Simulation summary

Calculations on BiBr6Na2Tl [No. 146] with r²SCAN+rVV10 yield a cell volume per atom of 32.9 Å³ per atom.